First-principles data

orthorhombic LiTaMoO6 in #60
functional: G₀W₀@r2SCAN
calculated G0W0 band gap to which the spectrum is shifted: 4.11 eV
calculated E_g (G0W0): 4.11 eV

cubic Ca3AsCl3 in #221, gap: G0W0, wavelength: 589, thickness: 500
functional: G₀W₀@r2SCAN
calculated G0W0 band gap to which the spectrum is shifted: 3.95 eV